First-principles data

With r²SCAN, we obtain for orthorhombic barium zinc aluminum silicide BaZn2AlSi (Imm2, #44) a magnitude of the Al quadrupole coupling constant of 7.67 MHz, a highest-frequency Al NQR line of 2.30 MHz, an electric field gradient Vzz at Si of -0.44 ×10²¹ V/m² and an asymmetry parameter of the electric field gradient at Si of 0.82.

Calculations on cubic Zn2Ge3O8 (P4332, #212) with r²SCAN yield a magnitude of the Ge quadrupole coupling constant of 16.2 MHz and a highest-frequency Ge NQR line of 2.63 MHz.

With r²SCAN, we obtain for LaB2C2 (P4/mbm) a magnitude of the B quadrupole coupling constant of 1.53 MHz, a highest-frequency B NQR line of 0.770 MHz, an electric field gradient Vzz at C of 2.07 ×10²¹ V/m² and an asymmetry parameter of the electric field gradient at C of 0.08.

Calculations on tetragonal TcRb2Br4Cl2 (I4/mmm, #139) with r2SCAN+rVV10 yield a magnitude of the Tc quadrupole coupling constant of 9.52 MHz, a highest-frequency Tc NQR line of 1.59 MHz, an electric field gradient Vzz at Br of 31.3 ×10²¹ V/m², an asymmetry parameter of the electric field gradient at Br of 0.03, a magnitude of the Br quadrupole coupling constant of 234 MHz and a highest-frequency Br NQR line of 117 MHz.

Calculations on monoclinic NiZr2GeSi (C2/m, #12) with r²SCAN yield a magnitude of the Ge quadrupole coupling constant of 39.7 MHz, a highest-frequency Ge NQR line of 6.57 MHz, an electric field gradient Vzz at Si of 3.51 ×10²¹ V/m² and an asymmetry parameter of the electric field gradient at Si of 0.33.

With r2SCAN+rVV10, we obtain for rhombohedral cesium silver magnesium bromide Cs2Ag2MgBr6 (R-3m, #166) a magnitude of the Br quadrupole coupling constant of 159 MHz and a highest-frequency Br NQR line of 80.8 MHz.

With r²SCAN, we obtain for Sr2Ag4AlSn3 (P-4m2) a magnitude of the Al quadrupole coupling constant of 5.78 MHz and a highest-frequency Al NQR line of 1.73 MHz.

Calculations on tetragonal Ta-Ni-Ir compound Ta2NiIr (P4/mmm, #123) with r²SCAN yield a magnitude of the Ni quadrupole coupling constant of 15.3 MHz and a highest-frequency Ni NQR line of 7.66 MHz.

Calculations on tetragonal Ir-Zn-In compound Ir2ZnIn (P4/mmm, #123) with r²SCAN yield a magnitude of the In quadrupole coupling constant of 9.55 MHz and a highest-frequency In NQR line of 1.59 MHz.

With r²SCAN, we obtain for hexagonal Ru3Zr3Ge2Si (P-62m, #189) a magnitude of the Ru quadrupole coupling constant of 22.3 MHz, a highest-frequency Ru NQR line of 6.40 MHz, an electric field gradient Vzz at Ge of -1.83 ×10²¹ V/m², an asymmetry parameter of the electric field gradient at Ge of 0.00, a magnitude of the Ge quadrupole coupling constant of 8.66 MHz and a highest-frequency Ge NQR line of 1.44 MHz.

With r2SCAN+rVV10, we obtain for monoclinic potassium gallium chloride KGaCl3 (P21/c, #14) a magnitude of the Ga quadrupole coupling constant of 39.4 MHz and a highest-frequency Ga NQR line of 19.9 MHz.

Calculations on ScGa2Al6 (C2/m) with r²SCAN yield a magnitude of the Ga quadrupole coupling constant of 22.5 MHz and a highest-frequency Ga NQR line of 11.3 MHz.